Simulation summary

r²SCAN+rVV10 gives LaBi2S4Br (#12) a unit cell volume (Z = 2) of 420.3 Å³.
r2SCAN predicts that NbPtPd4 (P2/m) has a volume of the conventional unit cell (Z = 1) of 91.72 Å³.
HSE06 predicts that LiMg2Be8AlN8 (#12) has a unit-cell volume (Z = 2) of 288.0 Å³ and a volume per atom of 7.200 Å³.
PBE gives CrTa3O6 (#193) a unit cell volume of 231.4 Å³ and a number of formula units Z of 2.
r²SCAN+rVV10 predicts that Sc2AlO (#194) has a unit cell volume of 124.8 Å³ and a number of atoms in the cell of 8.
SCAN+rVV10 gives In2Ga5P3As4 (R3m) a unit-cell volume (hexagonal axes) of 966.9 Å³ and a number of atoms in the cell of 42.
r2SCAN gives Au2ZnSiS4 (#31) a volume of the unit cell of 338.2 Å³ and a number of atoms in the cell of 16.
HSEsol predicts that CaRh2 (#227) has a cell volume V (Z = 8) of 408.4 Å³ and a volume per atom of 17.02 Å³.
r²SCAN+rVV10 predicts that Na3In2Bi2Sb (#63) has a conventional cell volume (32 atoms) of 990.4 Å³.
optB88-vdW predicts that GeSn5N8 (Pm) has a cell volume V of 229.9 Å³ and a number of formula units Z of 1.
r2SCAN gives Cs2Ti6O6N3 (#14) a conventional cell volume (34 atoms) of 443.0 Å³.
r2SCAN predicts that Li2YSbTe3Se (#6) has a conventional cell volume (8 atoms) of 222.3 Å³.
r2SCAN gives Sc2CrCo5B2 (#127) a cell volume V (20 atoms) of 223.0 Å³.
vdW-DF2 gives Hf4ZrCu (P4/mmm) a unit-cell volume of 131.2 Å³ and a number of atoms in the cell of 6.
PET-OMat-S (machine-learned potential) predicts that lanarkite-type Pb2MoO5 has a cell volume V of 589.9 Å³, a number of formula units Z of 4 and a volume per atom of 18.44 Å³.
PBEsol+D3 predicts that MgCd5S6 (#157) has a unit cell volume of 288.7 Å³ and a number of formula units Z of 1.
r2SCAN gives Rb2Mo2O7 (#15) a volume of the conventional unit cell of 857.1 Å³ and a number of formula units Z of 4.
r2SCAN predicts that Sr2TaNbN2O4 (#100) has a volume of the unit cell of 266.9 Å³ and a number of atoms in the cell of 20.
PBEsol predicts that In6NP4As (P3m1) has a cell volume of 289.2 Å³ and a number of atoms in the cell of 12.
SevenNet-0 (machine-learned potential) gives ZrNbMo (#74) a volume of the unit cell (Z = 4) of 234.5 Å³.
PBEsol gives K2BaMgP2O8 (P-3m1) a conventional cell volume (Z = 1) of 183.0 Å³.
r²SCAN+rVV10 predicts that BiAlSCl4 (#82) has a volume of the conventional unit cell of 1529 Å³ and a number of atoms in the cell of 56.
r2SCAN gives Cu3NbO4 (#15) a unit cell volume (160 atoms) of 2086 Å³.
PBEsol gives Li4Cl3F (#221) a cell volume (Z = 1) of 116.3 Å³.